Computed values

Task: estimate the r²SCAN result for tetragonal Fe₄Ge₂Y (space group No. 136).
Answer: ρ_calc 7.14 g/cm³

Task: estimate the r2SCAN+U result for LiGaV4O8 (space group I-4).
Answer: largest sphere-integrated spin magnetisation 1.45 μ_B and energy of the most stable non-altermagnetic spin configuration with respect to the most stable altermagnetic one -2.4 meV per magnetic atom